First-principles data

Crystal & Symmetry & System & experiment & Method & Remark & Result \\
\hline
triclinic CuFe₂As₂O₁₀H₂ & P1̄ & - & - & r2SCAN+U & - & nearest-neighbour H–O distance 0.97 Å; nearest-neighbour As–O distance 1.67 Å; nearest-neighbour Fe–O distance 1.91 Å; nearest-neighbour Cu–O distance 1.94 Å \\
hexagonal intermetallic Ta₆Ga₅ & P6₃/mmc & - & - & r2SCAN & - & DOS at the Fermi level 0.46 per eV per atom \\
trigonal intermetallic BaMgHg₂Al₂ & P3̄m1 & - & - & r2SCAN & - & formation enthalpy -0.3 eV per atom \\
YCrNbO6 & Pc & - & - & r2SCAN+U & - & volumetric mass density 5.41 g cm⁻³; formation energy ΔEcp relative to the most competing phases 39 meV per atom; density of states at the Fermi level 0.11 per eV per atom \\
trigonal HgAg₅SbO₆ & P3̄1c & - & - & r2SCAN & - & CIE L* 56; CIE 1976 a* coordinate -1; CIELAB b* -1; CIELAB chroma C* 1 \\
cubic CoSi(100) on top of cubic LiBr(100) & - & - & - & r2SCAN+rVV10 with HSE06 band edges & this method failed a lab check: a barrier's change between two metals on one substrate & Ec − EF at the interface 2.59 eV; EF − Ev at the interface 3.54 eV \\
C26H22N4O4 & P-1 & - & - & r2SCAN+rVV10 shifted to the HSE06 gap & - & direct optical absorption onset E_onset at 1 μm⁻¹ 3.05 eV; computed optical absorption onset relative to Eg 0.16 eV; direct optical absorption onset E_onset at 10 μm⁻¹ 3.05 eV; coefficient of direct absorption for 589 nm light 0.00 per μm; maximum theoretical PV efficiency for a 0.5-micrometer-thick absorber (direct absorption only) 3.7 % \\
tetragonal Ir₄Zn₂GaGe (iridium zinc gallium germanide) & P4/mmm & - & - & r2SCAN & metallic, and in good metals electrons carry most of the heat & Pugh's ratio B/G 2.56; longitudinal elastic wave velocity (vl) 4.86 km/s; shear wave velocity 2.47 km/s; vm 2.76 km/s; T_Debye 344 K; theoretical minimum κL 0.95 W m⁻¹ K⁻¹ \\
tetragonal intermetallic CaRh₂In₂ & P4/mbm & - & - & r2SCAN & - & absorption cross section per particle volume (C_abs/V) for a small sphere immersed in water, 400 to 700 nm 18 μm²/μm³; absorption cross section per particle volume (C_abs/V) for a small sphere immersed in water, 700 to 1350 nm 6.1 μm²/μm³ \\
hexagonal intermetallic TaRh₅ & P6̄2m & - & - & PBEsol & - & lowest optical-branch frequency at the BZ center (negative for an imaginary mode) 134.0 1/cm; ab-plane electron-phonon resistivity at 300 K 32.21 micro-ohm cm; ρc (phonon-limited, 300 K) 24.23 micro-ohm cm; electron-phonon coupling parameter 0.578; electron mean free path at 300 K 3.481 nm \\
Cs4CrS4 & I-42m & - & - & MGGAC & - & maximum local spin moment 2.040 μB \\
monoclinic ZrSeS₂ & P2₁/m & at 600 K & - & r2SCAN+rVV10 & - & frequency at 50% cumulative lattice thermal conductivity for 100 nm grains 72 1/cm; frequency at 90% cumulative lattice thermal conductivity for 100 nm grains 168 1/cm \\
monoclinic SnZrHf₂Se₄S₄ & C2/m & - & - & rVV10 & - & B0 36 GPa \\
tetragonal KAgSe (potassium silver selenide) & P4/nmm & (001) surface, K-terminated, with Se beneath, from the bulk band edges & - & r2SCAN+rVV10 & - & surface ionization potential (IP) 2.4 eV \\
monoclinic Gd₄N₂S₃ & C2/m & - & - & r2SCAN & - & Néel transition temperature 7.9 K; molecular-field ordering temperature 14 K; ΘCW -22 K \\
rhombohedral Tl₃PaPu₃Se₈ (thallium protactinium plutonium selenide) & R3̄m & - & - & r2SCAN+rVV10 & - & net spin moment 0.0 Bohr magnetons per atom \\
Sr3Ca5Ru2N8 & P1 & - & - & AM05 & doubtful: it includes the strain energy of another functional's geometry & formation enthalpy -0.8 eV per atom \\
triclinic NiTeO₂ & P1 & - & - & r2SCAN+U shifted to the HSE06 gap & - & computed optical absorption onset relative to Eg 0.25 eV; direct optical absorption onset E_onset at 10 μm⁻¹ 3.18 eV; coefficient of direct absorption for 589 nm light 0.00 per μm; maximum theoretical PV efficiency for a 0.5-micrometer-thick absorber (direct absorption only) 7.4 % \\
cubic AlSb (aluminum antimonide) & F4̄3m & - & C44 41.6 GPa (cubic ZnS structure) & optB86b-vdW & - & elastic stiffness constant C33 79.5 GPa; elastic stiffness constant C44 37.6 GPa; elastic stiffness constant C66 37.6 GPa \\
orthorhombic intermetallic ZrRhGa₄ & Cmcm & - & - & r2SCAN & - & principal EFG component Vzz at the Zr site 5.96 ×10²¹ V/m²; asymmetry parameter η of the Zr EFG tensor 0.75; Zr quadrupolar coupling magnitude 25.3 MHz; maximum zirconium nuclear quadrupole resonance (NQR) frequency 6.99 MHz; principal EFG component Vzz at the Rh site 4.84 ×10²¹ V/m²; asymmetry parameter η of the Rh EFG tensor 0.29 \\
orthorhombic YbSr₂Na₃Sb₂As & Amm2 & 121Sb Mössbauer parameters & - & r2SCAN+rVV10 & - & Sb Mössbauer isomer shift with respect to InSb 1.54 mm/s; Sb quadrupole coupling constant 0.51 mm/s; principal EFG component Vzz at the Sb site -1.17 ×10²¹ V/m²; asymmetry parameter η of the Sb EFG tensor 0.89 \\
tetragonal Ta₅Si₃ & - & at 300 K & - & r2SCAN & - & Λ_median of heat-carrying phonons 90 nm; κ-weighted median phonon speed 2.9 km/s; median lifetime of heat-carrying phonons 28 ps \\
Ca2Zn6Al & P-3m1 & - & - & r2SCAN & - & 3d-projected electron count per Zn site in the occupied bands 10; normalized first moment of the occupied Zn 3d projected density of states about EF -7.55 eV; 3p-projected electron count per Al site in the occupied bands 3.6; normalized first moment of the occupied Al 3p projected density of states about EF -2.51 eV \\
orthorhombic Sb₂SeS₂(010) surface & Pnma & Sb₂SeS₂-terminated, with Sb₂SeS₂ beneath, from the bulk band edges & - & r2SCAN+rVV10 & - & surface ionization potential (IP) 4.6 eV \\